{"compound": "amorphous AlN", "system": "O on N's site", "method": "HSE06 hybrid DFT", "remark": "this method failed its lab check in oxides; a learned potential made the glass; the carrier often lies away from the defect", "σ[ε(+1/0)] over sites, level referenced to the VBM [eV]": 0.26, "σ[ε(0/-1)] over sites, level referenced to the VBM [eV]": 0.25, "σ[ε(+1/-1)] over sites, level referenced to the VBM [eV]": 0.23}
{"compound": "HfO glass (atomic ratio Hf:O = 33.3:66.7)", "system": "point defect Pt_Hf", "method": "HSE06 hybrid DFT", "remark": "this method failed its lab check; a learned potential made the glass", "σ[ε(-2/-4)] over sites, level referenced to the VBM [eV]": 0.41}
{"compound": "TaO glass (atomic ratio Ta:O = 28.6:71.4)", "system": "point defect F_i", "method": "HSE06 hybrid DFT", "remark": "this method failed its lab check; a learned potential made the glass", "σ[ε(0/-1)] over sites, level referenced to the VBM [eV]": 0.21}
{"compound": "amorphous SrTiO3", "system": "O vacancy", "method": "HSE06 hybrid DFT", "remark": "this method failed its lab check; a learned potential made the glass", "σ[ε(+2/+1)] over sites, level referenced to the VBM [eV]": 0.22}
{"compound": "AlO glass (atomic ratio Al:O = 40:60)", "system": "point defect Zr_Al", "method": "HSE06 hybrid DFT", "remark": "this method failed its lab check; a learned potential made the glass", "σ[ε(+1/0)] over sites, level referenced to the VBM [eV]": 0.33, "σ[ε(0/-1)] over sites, level referenced to the VBM [eV]": 0.39, "σ[ε(+1/-1)] over sites, level referenced to the VBM [eV]": 0.21}
{"compound": "amorphous ZnSnO3", "system": "N on O's site", "method": "HSE06 hybrid DFT", "remark": "this method failed its lab check; a learned potential made the glass", "σ[ε(+1/0)] over sites, level referenced to the VBM [eV]": 0.52, "σ[ε(0/-1)] over sites, level referenced to the VBM [eV]": 0.19, "σ[ε(+1/-1)] over sites, level referenced to the VBM [eV]": 0.28}
{"compound": "SiNO glass (atomic ratio Si:N:O = 36.4:18.2:45.5)", "system": "point defect Sn_Si", "method": "HSE06 hybrid DFT", "remark": "this method failed its lab check in oxides; a learned potential made the glass; HSE06 spreads holes too much in silica; the carrier often lies away from the defect", "σ[ε(+1/0)] over sites, level referenced to the VBM [eV]": 0.13}